Simulation summary

Calculations on Sb₃AsTe₆ (space group Cm) with r2SCAN+D4 yield a magnetic moment of 0.00 μB/formula unit.
With rSCAN, we obtain for GdScO₃ (gadolinium scandate) (space group P3m1) (remark: another spin order may be lower) a total magnetic moment per formula unit of 7.0 μB.
With PBE, we obtain for Be₃La₂Si₃N₈ (space group P3) a net moment of 0.00 μB/formula unit.
Calculations on TaTiAlN₄ (space group Pnma) with r2SCAN yield a total spin moment of 0.00 μB per formula unit.
Calculations on MgZn2O3 (space group R3m) with r2SCAN yield a total spin moment per formula unit of 0.00 μB.
With PBEsol, we obtain for RuCo₃Cr₁₂ (space group Fm3̄) (remark: another spin order may be lower) a net moment of 4.23 μB/formula unit.
With rVV10, we obtain for MnSF (space group P3m1) (remark: not the ground state) a total spin moment per formula unit of 4.00 μB.
With r2SCAN, we obtain for ScV2H7 (space group Cmcm) a total spin moment of 0.00 μB per formula unit.
With r2SCAN, we obtain for Ga₅Ru₆Cr (space group Immm) a total spin moment of 0.88 μB/formula unit.
With r2SCAN, we obtain for BaSc2Ni9 (space group R-3m) a total magnetic moment of 2.01 μB/formula unit.
With r2SCAN, we obtain for CuNi₃ (space group P6̄m2) (remark: other calculations of this phase find no net moment) a magnetic moment per formula unit of 1.87 μB.
With r2SCAN+U, we obtain for W₃Zn₂O₈ (space group P6₃mc) a net magnetic moment of 0.00 μB/formula unit.
Calculations on RbI (rubidium iodide) (space group F4̄3m) with rev-vdW-DF2 yield a net magnetic moment of 0.00 μB per formula unit.
Calculations on Er₂Rb₃Cl₉ (space group P3̄m1) with r2SCAN+rVV10 (remark: 4f moments left out) yield a total magnetic moment of 0.00 μB per formula unit.
With HSE06, we obtain for CuCaLi₃N₂ (space group Imma) a magnetic moment of 0.00 μB/formula unit.
Calculations on Ni₂Lu₃NaGe₆ (space group P6/mmm) with r2SCAN yield a magnetic moment of 0.00 μB/formula unit.